OsSi2 [C2/m]; HSE06+SOC; intrinsic σ/τ at 300 K: 0.044 ×10¹⁸ per Ω m s; intrinsic σ/τ at 600 K: 1.2 ×10¹⁸ per Ω m s; intrinsic σ/τ at 900 K: 4.3 ×10¹⁸ per Ω m s